HfZrN (P3m1, no. 156) by PBEsol → unit cell volume 46.77 Å³, number of atoms in the cell 3